* NiNbAl2 in P4/mmm: PET-OMat-S (machine-learned potential) heat of formation -0.4 eV atom⁻¹
* Ag3 As1 S4 in I-42m, vacant sulfur site (Va_{S}), in the growth that favours it most: r²SCAN with HSE06 band edges (remark: further charges may be stable) formation energy ΔEf with the Fermi level at the center of the bandgap 0.63 eV
* Al4 As6 Ga3 Sb1 in Imm2: DFT-r2SCAN mean atomic volume 24 Å3/atom
* Ag2 Se2 Sn1 Te1 in Cmc21: DFT-r2SCAN calculated band-gap energy 0.3 eV
* hexagonal perovskite Ba5Ta4O15: DFT-r2SCAN cell length a 5.799 Å, cell length c 11.85 Å, density ρ 7.941 g/cm³, average nearest-neighbor distance 2.095 Å, shortest center-to-vertex distance in the Ba coordination polyhedron 2.682 Å, largest Ba–ligand distance in the first coordination shell 3.012 Å [measured: a = 5.79, c = 11.75 Å (Ba5Ta4O15 type)]
* Sr4ZrPb3O12 in P-1, +0.8% biaxial strain in the (010) plane: DFT-r2SCAN lowest zone-centre optic mode frequency (negative when imaginary) 73.52 cm⁻¹, one-third of the trace of the high-frequency dielectric tensor 5.106, n_avg (long-wavelength limit, mean over directions) 2.260
* RbK2HgF6 in P21/c: r²SCAN shifted to the HSE06 gap n∞ 1.57, high-frequency dielectric constant ε∞ 2.45, n(589 nm) 1.63, zero-frequency electronic birefringence Δn(0) 0.096, birefringence at 589 nm 0.119, direct absorption edge (α = 1 μm⁻¹) 1.65 eV
* Pd6Ge2P in P-62m: DFT-r2SCAN unscreened Drude plasma frequency ħω_p 4.32 eV, lowest principal unscreened plasma frequency 4.04 eV, lowest-energy plasmon 16.46 eV, solar absorptivity of the opaque material 43 %, visible light transmittance of a 10 nm film 19 %, width of the hyperbolic frequency range 0.00 eV
* Ir2 Mn1 W1 in Pmm2: DFT-r2SCAN mean atomic volume 14 Å3/atom
* Pt2 Y3 Zn4 in C2/m: DFT-r2SCAN imaginary part of the dielectric constant due to interband transitions at 3 eV 6.5, imaginary part of the dielectric constant due to interband transitions at 5 eV 6.1
* Ba3 Sn3 Zn2 in Cmcm: DFT-r2SCAN imaginary part of the dielectric constant due to interband transitions at 3 eV 11, imaginary part of the dielectric constant due to interband transitions at 5 eV 6.5
* Ag1 Au3 Ca2 Ga4 in P-4m2: DFT-r2SCAN heat of formation -0.5 eV atom⁻¹
* orthorhombic BaZnOS (010) grown on hexagonal ZnS (10-10) [4H polytype]: r²SCAN+rVV10 work per unit area to separate the interface into two free surfaces 0.621 J/m^2, shortest interfacial contact distance 2.37 Å, interface dipole potential -0.950 eV
* Ge4 Mn2 O12 Zr1 in P4/nbm: r²SCAN+SOC MAE density 0.076 MJ/m³, anisotropy energy E_ani 0.054 meV per magnetic atom
* Br6 Ga1 Li1 Pb2 in R3: r²SCAN+rVV10 E_above_hull 84 meV atom⁻¹, cohesive energy of the solid 3.00 eV atom⁻¹, density ρ 5.04 g/cm³, SOC-corrected formation energy -0.971 eV atom⁻¹
* B4 Ru1 Sc1 in Cmmm: DFT-r2SCAN Fermi-level density of states 0.19 per eV per atom
* Ba3CoRu2O9 in P-3m1, at 300 K: r²SCAN+U upper cut-off frequency enclosing 50% of the integrated spectral thermal conductivity κ(ω) 66 cm⁻¹, upper cut-off frequency enclosing 90% of the integrated spectral thermal conductivity κ(ω) 191 cm⁻¹
* Br5 N2 P1 in P1: PBEsol+D3 calculated min. direct gap 1.938 eV
* Au(001) on SrHfO3(001) (orthorhombic perovskite structure): r²SCAN+rVV10 (remark: this method failed a lab check: a work of adhesion's change between two substrates) reversible work per unit area to separate the interface into two free surfaces 1.13 J/m^2, work of adhesion Wad (at most 2γ_metal) 1.13 J/m^2, Young contact angle θY 101 deg
* chalcopyrite Ga0.5Al0.5As: DFT-r2SCAN valence band edge slope dE_v/dT at 300 K with fixed lattice parameters 0.17 meV/K, fixed-lattice zero-point renormalisation of the valence band edge 30 meV, VB edge energy shift ΔEv at 300 K excluding lattice expansion 65 meV
* pre-perovskite PbTiO3, vacant lead site (Va_{Pb}): r²SCAN with HSE06 band edges (remark: further charges may be stable) number of unpaired electrons (q = +1) 1, number of unpaired electrons (q = -2) 0.00
* Ac1 Al2 N3 in Cmc21: DFT-HSE06 calculated band-gap energy 3.3 eV
* RbCrO3Cl in P21/c: DFT-r2SCAN wavenumber of the highest-lying longitudinal polar phonon 1045 cm⁻¹
* Cu1 Eu1 F1 Te1 (100) in P4/nmm, outermost layer Cu1 Eu1 F1 Te1, subsurface Cu1 Eu1 F1 Te1, from the bulk band edges: DFT-r2SCAN E_vac − E_CBM 1.9 eV
* Cr2 S4 V1 in Cm: DFT-r2SCAN vib. free energy (50 K) 46 meV atom⁻¹, vib. free energy (100 K) 45 meV atom⁻¹, vib. free energy (200 K) 34 meV atom⁻¹, vib. free energy (298 K) 13 meV atom⁻¹, vib. free energy (600 K) -89 meV atom⁻¹, vib. free energy (1000 K) -283 meV atom⁻¹
* Zr3RuPd2Al3 in P-62m: DFT-HSE06 (remark: doubtful: it includes the strain energy of another functional's geometry) heat of formation -0.8 eV atom⁻¹
* Ca2 Hf1 Sb4 Zr1 in P2/m, arsenic incorporated on the antimony sublattice (As_{Sb}) (next to 3 Ca, 1 Hf and 2 Zr), 1 in 16: DFT-HSE06 DOS within ~0.4 eV of EF 0.163 states/eV per atom
* NaH2AsO4·H2O in P21/m: r²SCAN+rVV10 hole effective mass along a direction 6° from [10−1] 3.6 mₑ, hole effective mass along the b axis 16 mₑ, effective mass of holes in the [101] direction 35 mₑ
* K2GeSe3 in P-1, N on Se's site, site 2i at 0.28 0.96 0.47: r²SCAN+rVV10 with HSE06 band edges ε(0/-1) − Ev 1.14 eV, Ec − ε(0/-1) 1.53 eV
* tetragonal LaOF (101) grown on trigonal Nd2O2Se (0001): r²SCAN+rVV10 work per unit area to separate the interface into two free surfaces 1.86 J/m^2, shortest interfacial contact distance 2.32 Å, interface dipole potential 0.186 eV
* W2SSe3 in Imm2, neutral Se vacancy (site 3 of 3), 24-atom cell: B1WC calculated max. energy gap near EF 1.420 eV, calculated energy gap between occupied and unoccupied states 1.420 eV
* O8 Se2 V1 Y1 in Aem2, electrons in the conduction band: HSE06+SOC thermoelectric power at 600 K and a carrier density of 1e+18 cm⁻³ -750 μV K⁻¹, thermoelectric power at 600 K and a carrier density of 1e+19 cm⁻³ -552 μV K⁻¹, thermoelectric power at 600 K and a carrier density of 1e+20 cm⁻³ -353 μV K⁻¹, thermoelectric power at 600 K and a carrier density of 1e+21 cm⁻³ -146 μV K⁻¹